DFT results

When Y₇LaO₁₂ (space group I2₁2₁2₁, No. 24) is calculated with DFT (r2SCAN) (remark: signs depend on the cell's orientation), the piezoelectric matrix element e14 (stress-charge form) is 0.07 C/m², the piezoelectric matrix element e25 (stress-charge form) is 0.06 C/m² and the piezoelectric matrix element e36 (stress-charge form) is 0.05 C/m². We ran r2SCAN+U and HSE06 on SnScCo₂O₆ (space group R3, No. 146) (remark: signs depend on the cell's orientation) and found that its piezoelectric matrix element e11 (stress-charge form) is 0.01 C/m², its piezoelectric matrix element e14 (stress-charge form) is -0.06 C/m², its piezoelectric matrix element e15 (stress-charge form) is 0.07 C/m², its piezoelectric matrix element e22 (stress-charge form) is 0.32 C/m², its piezoelectric matrix element e31 (stress-charge form) is -0.41 C/m² and its piezoelectric matrix element e33 (stress-charge form) is -1.04 C/m². We ran DFT (r2SCAN) on NH₄LiBeF₄ (space group Pna2₁, No. 33) (remark: signs depend on the cell's orientation) and found that its piezoelectric matrix element e15 (stress-charge form) is 0.08 C/m², its piezoelectric matrix element e24 (stress-charge form) is 0.26 C/m², its piezoelectric matrix element e31 (stress-charge form) is 0.16 C/m², its piezoelectric matrix element e32 (stress-charge form) is 0.38 C/m² and its piezoelectric matrix element e33 (stress-charge form) is 0.03 C/m². We ran DFT (r2SCAN) on Sc₄Y₃LaO₁₂ (space group Pm, No. 6) (remark: signs depend on the cell's orientation) and found that its piezoelectric matrix element e31 (stress-charge form) is 0.06 C/m², its piezoelectric matrix element e32 (stress-charge form) is 0.17 C/m², its piezoelectric matrix element e33 (stress-charge form) is 0.31 C/m² and its piezoelectric matrix element e35 (stress-charge form) is -0.07 C/m². We ran DFT (r2SCAN) on CoSi3P3 (space group P21) (remark: signs depend on the cell's orientation) and found that its piezoelectric matrix element e34 (stress-charge form) is -0.03 C/m² and its piezoelectric matrix element e36 (stress-charge form) is -0.05 C/m².